Cu2Hg0.5Fe0.5SiS4 [Pmn2_1], random substitutional alloy
functional: HSE06
calculated energy band gap: 2.1 eV

Ni3TiS4 [P-43m]
functional: r2SCAN
free-carrier plasma frequency: 0.96 eV
root-mean-square Fermi velocity: 1.51 ×10⁵ m/s
interconnect figure of merit ρλ: 84.3 ×10⁻¹⁶ Ω m²

hexagonal CaO [P6_3/mmc]
functional: r2SCAN
linear pressure coefficient of E_g: 41.1 meV/GPa
calculated band-gap deformation potential dE_g/d ln V: -3.85 eV
calculated V(∂E_g^dir/∂V): -3.85 eV
hydrostatic bulk modulus: 93.7 GPa
measured: CaO (lime, Fm-3m): bulk modulus = 114.7 GPa (single crystal, 298 K, adiabatic)

cubic Hf (211) surface [Im-3m]
functional: r2SCAN
surface formation energy: 1.5 J m-2

Si(111) with a TiSi overlayer, with P segregated at the interface
functional: r2SCAN
interface energy per unit area: 1.06 J m-2

monoclinic RaTi5O11 [P2_1/c]
functional: r2SCANh
calculated smallest direct gap: 4.11 eV
ρ: 5.25 g cm⁻³
signed distance to the hull of all other phases (positive above): 2 meV/atom

PdSe [P42/m], Pd and Se on each other's sites, charge: 0
functional: r2SCAN
remark: ends as another defect, in which an exchanged atom lies far from the site that it was given
close anti-site pair energy: 2.77 eV

Li3Sc2TiS6 [C2/m]
functional: r2SCAN
cell volume per atom: 17 Å³ per atom